r²SCAN+U gives corkite (PbFe3(PO4)(SO4)(OH)6) an isochoric specific heat at 298 K of 0.574 J/(g K).